Simulation summary

Calculations on La2PtPb3 (Imm2) with r2SCAN yield a unit cell volume of 364.1 Å³ and a number of atoms in the cell of 12.

Calculations on Cu2ZnAl (Pmm2) with r2SCAN yield a unit cell volume (4 atoms) of 50.84 Å³.

Calculations on Rb₂Cd₂O₃ (C2/m) with r2SCAN+rVV10 yield a unit cell volume (14 atoms) of 275.0 Å³ and a volume per atom of 19.64 Å³.

Calculations on TiMo2Al (F-43m) with PET-OMat-S (machine-learned potential) yield a unit cell volume of 250.5 Å³ and a number of atoms in the cell of 16.

Calculations on BSiPN4 (R3) with TM yield a unit cell volume (hexagonal axes) of 247.1 Å³ and a number of formula units Z of 3.

With r2SCAN+rVV10, we obtain for NaTl₃Ce₂Se₆ (C2/m) a unit cell volume (24 atoms) of 702.5 Å³.

Calculations on SnSi3O8 (P3m1) with PBEsol yield a unit cell volume (12 atoms) of 234.0 Å³.

Calculations on V₄Cd₅O₁₂ (C2/c) with r2SCAN yield a unit cell volume (84 atoms) of 1041 Å³.

With PBEsol, we obtain for Sr (strontium) (Im-3m) a unit cell volume of 101.8 Å³, a number of atoms in the cell of 2 and a volume per atom of 50.92 Å³.

Calculations on Cs₃SO₄H (P-43m) with r2SCAN yield a unit cell volume of 214.1 Å³ and a number of atoms in the cell of 9.

Calculations on HfSiGe₂ (P3m1) with PBEsol yield a unit cell volume of 289.7 Å³ and a number of formula units Z of 3.

With r2SCAN, we obtain for Ta2WN3 (P-6m2) a unit cell volume (6 atoms) of 63.43 Å³.

Calculations on RuNi₃Si₄ (Pm) with MACE-MPA-0 (machine-learned potential) yield a unit cell volume (Z = 1) of 101.0 Å³.

Calculations on MgZn2Sn5O8 (Pmm2) with rVV10 yield a unit cell volume of 278.1 Å³ and a number of atoms in the cell of 16.

With PET-OMat-S (machine-learned potential), we obtain for MgHgGeSe₄ (C2) a unit cell volume (Z = 2) of 386.2 Å³.

Calculations on ReTe2 (R3m) with rev-vdW-DF2 yield a unit cell volume (hexagonal axes, 9 atoms) of 233.9 Å³ and a volume per atom of 25.99 Å³.